pyrite-type SiP₂ (space group Pa3̄) was studied in r2SCAN, where its number of 3p electrons per silicon atom in filled states equals 2.5, its occupied Si 3p band centre relative to E_F equals -6.10 eV, its number of 3p electrons per phosphorus atom in filled states equals 3.6 and its occupied P 3p band centre relative to E_F equals -4.34 eV.
Cu2CoBr4 (space group I-42m) was studied in r²SCAN+U+rVV10, where its elastic shear modulus equals 11.5 GPa, its Young modulus equals 30.4 GPa, its Poisson's ratio equals 0.33, its density equals 4.92 g/cm^3, its incompressibility K equals 29.3 GPa and its elastic anisotropy index Aᵁ equals 1.4.